Computed values

Compound, Symmetry, Theory, Result
V5Mo3 intermetallic, P4/mmm, PBEsol, cell volume 110.3 Å³; number of atoms in the cell 8; volume per atom 13.79 Å³
lithium copper bromide Li3CuBr6, R3, r2SCAN, "cell volume (hexagonal axes, 30 atoms) 688.1 Å³"
Sc4GeAs2S, P2/m, r2SCAN, cell volume (8 atoms) 159.9 Å³
MgHfZn2, P4/mmm, r2SCAN, cell volume (4 atoms) 69.44 Å³
titanium nickel phosphide TiNi2P2, P-3m1, MACE-MPA-0 (machine-learned potential), cell volume 67.08 Å³; number of atoms in the cell 5
LaPb3 intermetallic, R-3m, r2SCAN, "cell volume (hexagonal axes, Z = 3) 363.6 Å³"
Hf5Se, C2/m, PBEsol, cell volume (12 atoms) 243.6 Å³
MgAg2SiSe4, I-42m, HISS+SOC, cell volume 401.9 Å³; number of formula units Z 2
SiSn, P63mc, LDA, cell volume 310.2 Å³; number of formula units Z 6
Sr2HfGeO6, I4/m, r2SCAN, cell volume (20 atoms) 245.8 Å³
Pa2Fe3Co intermetallic, Cmcm, r2SCAN, cell volume (Z = 4) 370.1 Å³
Ho5Pd2Bi, I4/mcm, r2SCAN, cell volume (Z = 4) 816.6 Å³